Simulation summary

MS-B86bl run on TaPt (P4/nmm), +3% biaxial strain in the (100) plane finished: density of states within about 0.2 eV of the Fermi energy = 0.463 states/eV per atom, average vF = 5.656 10⁵ m/s, E_strained − E_unstrained = 19.95 meV atom⁻¹, average in-plane stress (tensile positive) = 5.881 GPa
HISS run on titanium dioxide(B), +1% uniaxial strain parallel to [001] finished: computed E_gap = 5.1 eV [measured: TiO2 (TiO2 (B), C2/m): band gap = 3.0 eV (n-type)]
r2SCAN with HSE06 band edges run on Na3AsS3 (P213), As on Na's site, site 4a at 0.31 0.31 0.31 (remark: further charges may be stable) finished: 0–0 transition energy for electron capture starting from charge state +2 = 1.97 eV, lattice relaxation energy for electron capture by the +2 charge state = 0.96 eV, ⟨ħω⟩ (e⁻ capture, initial q = +2) = 16 meV, Huang–Rhys factor S (lower bound, electron capture, q = +2) = 61.4, classical ΔEb for nonradiative electron capture at charge +2 = 0.27 eV, peak photon energy emitted if electron capture by the +2 charge state is radiative = 1.01 eV
HSE06 run on Ba2Cu2CoO2S2(101) surface (I4/mmm), outermost layer CoO, subsurface S, from the bulk band edges finished: surface electron affinity χ = 2.4 eV
r2SCAN run on Ra2AmSbO6 (R-3m) finished: computed direct band gap = 0.29 eV, computed SOC-corrected band gap = 0.10 eV
r2SCAN+U run on K4GdNp3O12 (C2/m) finished: magnitude of the Gd spin magnetic moment with spin-orbit coupling = 6.81 μ_B, total spin moment M_spin with spin–orbit coupling (SOC) = 8.87 μB per formula unit
r2SCAN run on YCo2Si (Cmcm), (010) surface, ending in half a plane of Y over Si finished: workfunction = 3.1 eV
PBEsol run on Sr2SnO4 (Cmce), at 10 GPa finished: lowest zone-centre optic mode frequency (negative when imaginary) = 51.61 cm-1